DFT results

We ran EAM (force field) on AgZr2Al intermetallic [P4/mmm] and found that its volume of the unit cell is 82.26 Å³ and its number of atoms in the cell is 4.
When the zirconium titanium selenide ZrTiSe4 [P4/nbm] is calculated with PBE, the unit-cell volume is 278.3 Å³ and the number of formula units Z is 2.
When Sr2PI [R-3m] is calculated with r²SCAN+rVV10, the unit cell volume (hexagonal axes) is 409.6 Å³ and the number of atoms in the cell is 12.
When W2MoSi6 [C222] is calculated with PBE, the unit cell volume (18 atoms) is 244.6 Å³.
When PtBe4Al intermetallic [F-43m] is calculated with MS2, the unit-cell volume (24 atoms) is 235.0 Å³.
We ran PBEsol on Cr2FePt9 [P4/mmm] and found that its conventional cell volume (12 atoms) is 172.9 Å³.
We ran r2SCAN on the nickel gold antimonide NiAuSb2 [P-3m1] and found that its cell volume V (4 atoms) is 81.44 Å³.
When the strontium chromium molybdenum oxide Sr4CrMoO8 [C2/m] is calculated with r²SCAN+U, the volume of the conventional unit cell (28 atoms) is 382.5 Å³.
When ScAlO3 [C2/m] is calculated with r2SCAN, the volume of the unit cell is 225.3 Å³, the number of atoms in the cell is 20 and the volume per atom is 11.26 Å³.
We ran PBEsol on Ti2Ru3Bi2 intermetallic [R3m] and found that its volume of the conventional unit cell (hexagonal axes, 21 atoms) is 367.2 Å³.
When AlGaIn4Se4Te2 [Cm] is calculated with HSE06+D3, the volume of the unit cell (24 atoms) is 732.9 Å³.
When C8CrTa4WZr2 [P-1] is calculated with MACE-MPA-0 (machine-learned potential), the unit-cell volume (16 atoms) is 179.5 Å³.
When Mg4PdPt intermetallic [I4/mcm] is calculated with PBE, the volume of the unit cell is 471.6 Å³ and the number of atoms in the cell is 24.
We ran PBEsol on the cesium nickel sulfide Cs2Ni3S4 [Fmmm] and found that its volume of the unit cell is 846.7 Å³, its number of formula units Z is 4 and its volume per atom is 23.52 Å³.
We ran PET-OMat-S (machine-learned potential) on rhombohedral GeTe and found that its volume of the unit cell (hexagonal axes, Z = 3) is 170.1 Å³.
We ran r2SCAN on Cr4RhPd intermetallic [F-43m] and found that its unit cell volume (Z = 4) is 326.9 Å³ and its volume per atom is 13.62 Å³.
We ran r2SCAN on Rb2KScF6 [P21/c] and found that its cell volume V is 364.4 Å³ and its number of formula units Z is 2.
We ran r2SCAN on Tl4CaO3 [R-3m] and found that its volume of the unit cell (hexagonal axes) is 509.0 Å³ and its number of atoms in the cell is 24.
We ran r2SCAN on the magnesium scandium oxide Mg2ScO3 [P-3m1] and found that its volume of the unit cell (6 atoms) is 59.46 Å³.
When the titanium vanadium phosphide Ti3V2P3 [P63/mcm] is calculated with r2SCAN, the unit cell volume is 216.3 Å³ and the number of formula units Z is 2.
We ran PBE+D3(BJ) on ClHLi2O [Pnma] and found that its unit cell volume (Z = 4) is 291.2 Å³.
When B2 GaRu is calculated with PET-OMat-S (machine-learned potential), the volume of the unit cell is 27.85 Å³ and the number of formula units Z is 1.
We ran PBE on the lead cadmium telluride PbCdTe2 [Pmn21] and found that its unit cell volume (8 atoms) is 278.5 Å³ and its volume per atom is 34.82 Å³.
We ran vdW-DF-cx on LiNbO6Te [P312] and found that its conventional cell volume is 111.7 Å³ and its number of formula units Z is 1.